{"formula": "single-layer BiOI in contact with Nb(110)", "xc": "r2SCAN+rVV10", "remark": "the sheet didn't stay whole", "work of adhesion W_adh for rigid separation [J/m²]": 0.975, "vertical separation dz at the interface [Å]": 2.55, "work function Φ of the contact [eV]": 4.61, "vacuum-level shift ΔE_vac upon sheet adsorption [eV]": -0.456}
{"formula": "single-layer Bi2Se3 in contact with Ru(0001)", "xc": "r2SCAN+rVV10", "work of adhesion W_adh for rigid separation [J/m²]": 1.81, "vertical separation dz at the interface [Å]": 2.18, "work function Φ of the contact [eV]": 5.14, "vacuum-level shift ΔE_vac upon sheet adsorption [eV]": -0.422}
{"formula": "single-layer TiS3 in contact with NbC(100)", "xc": "r2SCAN+rVV10", "remark": "the sheet didn't stay whole", "work of adhesion W_adh for rigid separation [J/m²]": 0.861, "vertical separation dz at the interface [Å]": 2.95, "work function Φ of the contact [eV]": 3.71, "vacuum-level shift ΔE_vac upon sheet adsorption [eV]": 1.16}
{"formula": "single-layer MoSe2 in contact with VTe2", "xc": "r2SCAN+rVV10", "work of adhesion W_adh for rigid separation [J/m²]": 0.286, "vertical separation dz at the interface [Å]": 3.67, "work function Φ of the contact [eV]": 4.840, "vacuum-level shift ΔE_vac upon sheet adsorption [eV]": 0.020}
{"formula": "monolayer MoSe2 on Ni(100)", "xc": "r2SCAN+rVV10", "work of adhesion W_adh for rigid separation [J/m²]": 1.430, "vertical separation dz at the interface [Å]": 2.179, "work function Φ of the contact [eV]": 5.070, "vacuum-level shift ΔE_vac upon sheet adsorption [eV]": -0.508}
{"formula": "single-layer MoSSe (Se side down) in contact with WSi2(110)", "xc": "r2SCAN+rVV10", "work of adhesion W_adh for rigid separation [J/m²]": 0.761, "vertical separation dz at the interface [Å]": 2.86, "work function Φ of the contact [eV]": 4.33, "vacuum-level shift ΔE_vac upon sheet adsorption [eV]": 0.723}
{"formula": "single-layer HfSe2 in contact with Sb(0001)", "xc": "r2SCAN+rVV10", "work of adhesion W_adh for rigid separation [J/m²]": 0.248, "vertical separation dz at the interface [Å]": 3.40, "work function Φ of the contact [eV]": 4.34, "vacuum-level shift ΔE_vac upon sheet adsorption [eV]": 0.614}
{"formula": "monolayer SnS2 on CoSi2(111)", "xc": "r2SCAN+rVV10", "work of adhesion W_adh for rigid separation [J/m²]": 0.862, "vertical separation dz at the interface [Å]": 2.195, "work function Φ of the contact [eV]": 5.143}
{"formula": "single-layer HfS2 in contact with As(0001)", "xc": "r2SCAN+rVV10", "work of adhesion W_adh for rigid separation [J/m²]": 0.256, "vertical separation dz at the interface [Å]": 3.288, "work function Φ of the contact [eV]": 4.454, "vacuum-level shift ΔE_vac upon sheet adsorption [eV]": 0.656}
{"formula": "monolayer ZrSe2 on Pt(111)", "xc": "r2SCAN+rVV10", "remark": "the sheet didn't stay whole", "work of adhesion W_adh for rigid separation [J/m²]": 1.37, "vertical separation dz at the interface [Å]": 2.42, "work function Φ of the contact [eV]": 5.83, "vacuum-level shift ΔE_vac upon sheet adsorption [eV]": -0.710}
{"formula": "monolayer ZrSe2 on Sb(0001)", "xc": "r2SCAN+rVV10", "work of adhesion W_adh for rigid separation [J/m²]": 0.264, "vertical separation dz at the interface [Å]": 3.296, "work function Φ of the contact [eV]": 4.428, "vacuum-level shift ΔE_vac upon sheet adsorption [eV]": 0.709}
{"formula": "single-layer MoTe2 in contact with Ir(111)", "xc": "r2SCAN+rVV10", "work of adhesion W_adh for rigid separation [J/m²]": 1.448, "vertical separation dz at the interface [Å]": 2.506, "work function Φ of the contact [eV]": 5.634, "vacuum-level shift ΔE_vac upon sheet adsorption [eV]": -1.242}